Simulation summary

r2SCAN gives cubic GaTa4Te4Se4 (space group F-43m) a minimum plasma frequency over polarization directions of 0.53 eV, a plasma frequency anisotropy ωp,mid/ωp,max along the principal axes of 1, a solar absorptivity of a planar surface of 66 %, a daylight transmittance at a film thickness of 200 nm of 1 %, a plasmonic FOM (−Re ε/Im ε) at 555 nm of 0.00 and an optical reflectance for 555 nm light of 31 %.
r2SCAN predicts that CaTi2O4 (space group Cmcm) has a minimum plasma frequency over polarization directions of 0.99 eV, a plasma frequency anisotropy ωp,mid/ωp,max along the principal axes of 0.71, a solar absorptivity of a planar surface of 62 %, a daylight transmittance at a film thickness of 10 nm of 55 %, a plasmonic FOM (−Re ε/Im ε) at 633 nm of 0.00 and an optical reflectance for 633 nm light of 38 %.